ZnTe(111)B/Bi2GeTe4(0001) interface by r2SCAN+rVV10 → work of separation per unit area 0.341 J/m², shortest interfacial contact distance 2.71 Å
OPtZr6 (space group P-1) by r2SCAN → density of states at the Fermi level 0.90 per eV per atom